crystal & space group & system & method & remark & result \\
\hline
tetragonal CuAlSe$_{2}$(101)/tetragonal CuInSe$_{2}$(101) interface, coincidence cell 2 & - & - & HSE06 hybrid DFT & this method missed its lab check & valence band step from CuInSe$_{2}$ to CuAlSe$_{2}$ -0.46 eV; conduction band step from CuInSe$_{2}$ to CuAlSe$_{2}$ 1.11 eV \\
SrCuF4 & I4/mcm & at 300 K & r2SCAN meta-GGA & - & median heat-carrier MFP 27 nm; thermal-conductivity-weighted median phonon group velocity 2.4 km/s; median phonon scattering time for heat-carrying modes 9.7 ps \\
AuSi & C2/m & - & r2SCAN meta-GGA & - & orbital-resolved DOS at E$_{F}$ for Au 5d (eV⁻¹ per Au atom) 0.050; orbital-resolved DOS at E$_{F}$ for Si 3p (eV⁻¹ per Si atom) 0.13 \\
In2Al3As4Sb & Imm2 & - & PET-OMat-S (machine-learned potential) & - & modulus of rigidity (Hill average) 29.56 GPa; aggregate Young's modulus Y (VRH) 75.28 GPa; VRH Poisson's ratio 0.274; estimated Vickers hardness (empirical correlation) 4.463 GPa; longitudinal wave velocity of the polycrystalline aggregate 4.593 km/s; speed of sound (shear waves, polycrystal) 2.564 km/s \\
Hf2TiNi2 & P4/mbm & - & r2SCAN meta-GGA & - & real relative permittivity (n² − k²) at 633 nm -3.7; ε$_{2}$ at 633 nm 18 \\
C$_{4}$Hf$_{4}$Nb & I4/m & - & r2SCAN meta-GGA & - & ΔE$_{f}$ -0.91 eV atom⁻¹ \\
Bi$_{2}$CuLa & P4/nmm & - & r2SCAN+rVV10 & - & imaginary part of the interband dielectric function at 0.5 eV 43; imaginary part of the interband dielectric function at 0.75 eV 17; imaginary part of the interband dielectric function at 1 eV 12; imaginary part of the interband dielectric function at 1.25 eV 11; imaginary part of the interband dielectric function at 1.5 eV 13; imaginary part of the interband dielectric function at 2 eV 18 \\
Be$_{5}$Fe & F$\bar{4}$3m & - & r2SCAN meta-GGA & - & shear modulus 126 GPa; Young's modulus of elasticity 284 GPa \\
Be$_{3}$HgS$_{3}$Se & R3m & - & DFT (PBEsol) & doubtful & static k value 10.6 \\
β-GeS2 & P21/c & interstitial H & r2SCAN+rVV10 with HSE06 band edges & - & (-/+) CTL above the VBM 2.17 eV; (-/+) CTL below the CBM 1.30 eV \\
Bi$_{2}$GeS$_{4}$ & R$\bar{3}$m & freestanding sheet, number of layers: 2 & rVV10 & - & cleavage energy E$_{cl}$ 0.38 J m⁻² \\
2H-MoS$_{2}$ & - & P$_{\mathrm{Mo}}$ & r2SCAN+rVV10 with HSE06 band edges & - & (-/0) CTL above the VBM 0.47 eV; (-/0) CTL below the CBM 1.00 eV \\
C12H12O6P2Pb & C2/c & - & r2SCAN + SOC & - & SOC-induced valence-band spin splitting 0.00 meV; VB spin-splitting coefficient α 0.00 eV Å; energy separation of the spin-split conduction bands 0.00 meV; conduction band spin splitting parameter α$_{c}$ 0.00 eV Å \\
Sr4P2ClI & R-3m & - & M06-HF & - & calculated band gap 5.79 eV \\
ordered CaAg$_{2}$In$_{0.5}$Al$_{1.5}$ & P$\bar{4}$m2 & - & r2SCAN meta-GGA & - & shear modulus 20.8 GPa; Young's modulus of elasticity 56.4 GPa; ν 0.36; density 5.46 g cm⁻³; hydrostatic bulk modulus 65.2 GPa; universal anisotropy factor A$_{U}$ 0.49 \\
C$_{4}$H$_{4}$N$_{6}$O$_{2}$ & P2$_{1}$/c & - & r2SCAN+rVV10 & - & number of 2p electrons per carbon atom in filled states 2.0; normalized first moment of the occupied C 2p projected density of states about the VBM -6.46 eV; number of 1s electrons per hydrogen atom in filled states 0.5; normalized first moment of the occupied H 1s projected density of states about the VBM -7.96 eV; number of 2p electrons per oxygen atom in filled states 4.7; normalized first moment of the occupied O 2p projected density of states about the VBM -3.26 eV \\
TaW$_{4}$ & R$\bar{3}$m & - & PET-OMAD-S (machine-learned potential) & - & lowest zone-centre optic mode frequency (negative when imaginary) 152.0 cm-1 \\
FNPbSnSr$_{6}$ & F$\bar{4}$3m & - & PBEsol+D3(BJ) & - & lowest zone-centre optic mode frequency (negative when imaginary) 19.45 cm-1 \\
MnO$_{6}$Ra$_{2}$Th & Fm$\bar{3}$m & - & r2SCAN + SOC & - & orbital magnetic moment of manganese with spins along [1 1 $\bar{1}$] -0.035 μB; orbital magnetic moment of manganese with spins along [1 $\bar{1}$ 0] -0.035 μB \\
BrHRa & P4/nmm & - & r2SCAN+rVV10 & - & ΔE$_{f}$ -1.62 eV atom⁻¹ \\
Pt5Cu2 & C2/c & - & r2SCAN meta-GGA & - & mean atomic volume 14.4 Å3/atom \\
double perovskite GdO$_{6}$Sr$_{2}$Ta & - & - & HSE06 hybrid DFT & - & calculated E$_{g}$^dir 5.29 eV; calculated band gap with SOC 5.22 eV \\
zinc-blende AlP & F-43m & Ir substituting for Al, 1 in 27 & PET-OMat-S (machine-learned potential) & - & substitutional energy 2.56 eV \\
AlBaHSi & P3m1 & hole carriers & r2SCAN + SOC & The undoped crystal's own electrons and holes change the coefficient by 10 μV/K or more up to 10¹⁹ per cm³ at 900 K, and the second set's often at heavier doping and lower temperature too. Those values hang on the gap, and on giving electrons and holes the same relaxation time. r2SCAN usually makes a gap too narrow. HSE06 gives these bands a gap of 1.18 eV & absolute Seebeck coefficient S(T = 900 K) at doping level N = 1e+18 cm⁻³ 238 μV K⁻¹; absolute Seebeck coefficient S(T = 900 K) at doping level N = 1e+19 cm⁻³ 520 μV K⁻¹; absolute Seebeck coefficient S(T = 900 K) at doping level N = 1e+20 cm⁻³ 338 μV K⁻¹; absolute Seebeck coefficient S(T = 900 K) at doping level N = 1e+21 cm⁻³ 180 μV K⁻¹ \\
AsBi$_{2}$Ga$_{5}$Sb$_{2}$ & I$\bar{4}$m2 & - & DFT (PBEsol) & - & ΔE$_{f}$ -0.06 eV atom⁻¹ \\
As$_{2}$La$_{2}$MnS$_{2}$Zn & P$\bar{4}$m2 & - & r2SCAN meta-GGA & - & maximum atom-resolved spin moment 4.035 μB \\
GaLi$_{5}$Mg$_{6}$Na$_{4}$O$_{32}$Sb$_{8}$ & I$\bar{4}$ & - & HSE06 hybrid DFT & - & calculated band gap 4.19 eV \\
FeNbSe$_{2}$ & P2$_{1}$/c & - & r2SCAN+rVV10 & - & mean atomic volume 20.3 Å3/atom \\
FeO$_{6}$PtSb & P$\bar{3}$1c & calculated at 300 K & r2SCAN+U & - & κ$_{L}$,a 15 W/m-K; lattice thermal conductivity along [010] 15 W/m-K; LTC along the c-axis 10 W/m-K \\
trigonal HfSe$_{2}$(0001) deposited on fluorite CaF$_{2}$(111), coincidence cell 2 & - & - & r2SCAN+rVV10 & - & work of separation 0.218 J m⁻²; closest atomic contact across the interface 2.97 Å; interfacial dipole energy 0.0694 eV \\
Ag$_{2}$K$_{2}$PaSe$_{4}$ & C2/m & - & r2SCAN+rVV10 & - & normalized first moment of the occupied Pa 5f projected density of states about the VBM -0.94 eV; number of 4p electrons per selenium atom in filled states 4.8; normalized first moment of the occupied Se 4p projected density of states about the VBM -3.17 eV \\
trigonal Mg(OH)$_{2}$(0001) deposited on tetragonal WSi$_{2}$(001) & - & - & r2SCAN+rVV10 & an idealized interface; this method failed its lab check & inverse interface capacitance (electronic and ionic response) 0.0 m²/F; additional equivalent oxide thickness (EOT) including ionic relaxation 0.0 Å \\